rhombohedral GaAg in No. 166 by DFT (r2SCAN) → width of hyperbolic range 0.00 eV, mean interband ε2 from 800 to 2500 nm 52
tetragonal Ga4Zn3CuY2 in No. 115 by DFT (r2SCAN) → width of hyperbolic range 0.00 eV, mean interband ε2 from 800 to 2500 nm 30
orthorhombic Pt4Sb in No. 74 by DFT (r2SCAN) → width of hyperbolic range 0.00 eV, mean interband ε2 from 800 to 2500 nm 46
hexagonal GaCu2Mg in No. 194 by DFT (r2SCAN) → width of hyperbolic range 0.11 eV, mean interband ε2 from 800 to 2500 nm 14
orthorhombic Zn2CuLa in No. 63 by DFT (r2SCAN) → width of hyperbolic range 0.00 eV, mean interband ε2 from 800 to 2500 nm 42
BaMgAg2Ga in Imm2 by DFT (r2SCAN) → width of hyperbolic range 0.00 eV, mean interband ε2 from 800 to 2500 nm 36
Sr2RhBiN in P4/mmm by r²SCAN+rVV10 → width of hyperbolic range 0.84 eV, mean interband ε2 from 800 to 2500 nm 20
tetragonal PdNb5Ta4 in No. 123 by DFT (r2SCAN) → width of hyperbolic range 0.00 eV, mean interband ε2 from 800 to 2500 nm 51
orthorhombic GaCoY2 in No. 38 by DFT (r2SCAN) → width of hyperbolic range 0.00 eV, mean interband ε2 from 800 to 2500 nm 34
hexagonal Cu4Ti3Si2 in No. 189 by DFT (r2SCAN) → width of hyperbolic range 0.00 eV, mean interband ε2 from 800 to 2500 nm 34
tetragonal Sn2PdSc in No. 139 by DFT (r2SCAN) → width of hyperbolic range 0.00 eV, mean interband ε2 from 800 to 2500 nm 49
ScSe2S in Cmcm by r²SCAN+rVV10 → width of hyperbolic range 1.95 eV, mean interband ε2 from 800 to 2500 nm 11
rhombohedral In4PtPd2Ba in No. 166 by DFT (r2SCAN) → width of hyperbolic range 0.02 eV, mean interband ε2 from 800 to 2500 nm 31
tetragonal IrMo4Nb5 in No. 123 by DFT (r2SCAN) → width of hyperbolic range 0.00 eV, mean interband ε2 from 800 to 2500 nm 68
orthorhombic PtNi3Hf4 in No. 25 by DFT (r2SCAN) → width of hyperbolic range 0.00 eV, mean interband ε2 from 800 to 2500 nm 44
orthorhombic ZnPdYLa in No. 38 by DFT (r2SCAN) → width of hyperbolic range 0.00 eV, mean interband ε2 from 800 to 2500 nm 40